First-principles data

orthorhombic ordered HfGa1.5Al0.5 [Cmmm]; r2SCAN meta-GGA; atomic volume: 17.2 Å^3/atom
TaRu2 [P6422], at 2 GPa; PET-MAD-S 1.6 (machine-learned potential); atomic volume: 15.2 Å^3/atom